DFT results

crystal, symmetry, functional, result
CuMgScSe3, Cmcm, r²SCAN, rms displacement along one axis at 298 K (Cu) 0.125 Å; rms displacement along one axis at 298 K (Mg) 0.154 Å; rms displacement along one axis at 298 K (Sc) 0.106 Å; rms displacement along one axis at 298 K (Se) 0.102 Å
Ca₂ScVO₆, "P2₁/c, No. 14", r²SCAN, rms displacement along one axis at 298 K (Ca) 0.088 Å; rms displacement along one axis at 298 K (Sc) 0.067 Å; rms displacement along one axis at 298 K (V) 0.070 Å; rms displacement along one axis at 298 K (O) 0.081 Å
CdBeO₂, "I-42d, No. 122", r²SCAN, rms displacement along one axis at 298 K (Cd) 0.091 Å; rms displacement along one axis at 298 K (Be) 0.076 Å; rms displacement along one axis at 298 K (O) 0.079 Å
Ga₂Ti₇O₆, "C2/m, No. 12", r²SCAN, rms displacement along one axis at 298 K (Ga) 0.068 Å; rms displacement along one axis at 298 K (Ti) 0.063 Å; rms displacement along one axis at 298 K (O) 0.067 Å
NaAg₃O₂, "Ibam, No. 72", r²SCAN, rms displacement along one axis at 298 K (Na) 0.120 Å; rms displacement along one axis at 298 K (Ag) 0.132 Å; rms displacement along one axis at 298 K (O) 0.122 Å
BaAlSiH, "P3m1, No. 156", r²SCAN, rms displacement along one axis at 298 K (Ba) 0.093 Å; rms displacement along one axis at 298 K (Al) 0.088 Å; rms displacement along one axis at 298 K (Si) 0.092 Å; rms displacement along one axis at 298 K (H) 0.149 Å
PbBi₂Nb₂O₉ (lead bismuth niobate), "Cmc2₁, No. 36", r²SCAN, rms displacement along one axis at 298 K (Pb) 0.100 Å; rms displacement along one axis at 298 K (Bi) 0.098 Å; rms displacement along one axis at 298 K (Nb) 0.069 Å; rms displacement along one axis at 298 K (O) 0.099 Å
SrSn(PO₄)₂, "C2/c, No. 15", r²SCAN, rms displacement along one axis at 298 K (Sr) 0.094 Å; rms displacement along one axis at 298 K (Sn) 0.067 Å; rms displacement along one axis at 298 K (P) 0.070 Å; rms displacement along one axis at 298 K (O) 0.095 Å
BaY₂PdO₅, "P4/mbm, No. 127", r²SCAN, rms displacement along one axis at 298 K (Ba) 0.083 Å; rms displacement along one axis at 298 K (Y) 0.066 Å; rms displacement along one axis at 298 K (Pd) 0.059 Å; rms displacement along one axis at 298 K (O) 0.091 Å
BaMnSi₂S₆, "C2/c, No. 15", r²SCAN, rms displacement along one axis at 298 K (Ba) 0.129 Å; rms displacement along one axis at 298 K (Mn) 0.127 Å; rms displacement along one axis at 298 K (Si) 0.090 Å; rms displacement along one axis at 298 K (S) 0.106 Å
La₂MnTiS₆, "P2₁/c, No. 14", r²SCAN, rms displacement along one axis at 298 K (La) 0.103 Å; rms displacement along one axis at 298 K (Mn) 0.110 Å; rms displacement along one axis at 298 K (Ti) 0.107 Å; rms displacement along one axis at 298 K (S) 0.097 Å
Ca3WO6, P21/c, r²SCAN, rms displacement along one axis at 298 K (Ca) 0.087 Å; rms displacement along one axis at 298 K (W) 0.060 Å; rms displacement along one axis at 298 K (O) 0.092 Å
Rb₂PbCl₆ (rubidium hexachloroplumbate), "Fm-3m, No. 225", r²SCAN+rVV10, rms displacement along one axis at 298 K (Rb) 0.187 Å; rms displacement along one axis at 298 K (Pb) 0.130 Å; rms displacement along one axis at 298 K (Cl) 0.193 Å
beta-mercury tetraborate, -, r²SCAN, rms displacement along one axis at 298 K (Hg) 0.089 Å; rms displacement along one axis at 298 K (B) 0.061 Å; rms displacement along one axis at 298 K (O) 0.067 Å
CsSbO(OH)₄, "P-1, No. 2", r²SCAN, rms displacement along one axis at 298 K (Cs) 0.147 Å; rms displacement along one axis at 298 K (Sb) 0.118 Å; rms displacement along one axis at 298 K (O) 0.147 Å; rms displacement along one axis at 298 K (H) 0.183 Å
Cs₂ZrF₆ (cesium hexafluorozirconate), "P-3m1, No. 164", r²SCAN, rms displacement along one axis at 298 K (Cs) 0.144 Å; rms displacement along one axis at 298 K (Zr) 0.119 Å; rms displacement along one axis at 298 K (F) 0.173 Å
RbEuSiS₄, "P2₁2₁2₁, No. 19", r²SCAN+rVV10, rms displacement along one axis at 298 K (Rb) 0.165 Å; rms displacement along one axis at 298 K (Eu) 0.110 Å; rms displacement along one axis at 298 K (Si) 0.106 Å; rms displacement along one axis at 298 K (S) 0.120 Å
Ca₂Al₂Se₅, "P-3m1, No. 164", r²SCAN+rVV10, rms displacement along one axis at 298 K (Ca) 0.104 Å; rms displacement along one axis at 298 K (Al) 0.104 Å; rms displacement along one axis at 298 K (Se) 0.104 Å
Co₂AlO₄, "Imma, No. 74", r²SCAN+U, rms displacement along one axis at 298 K (Co) 0.057 Å; rms displacement along one axis at 298 K (Al) 0.058 Å; rms displacement along one axis at 298 K (O) 0.063 Å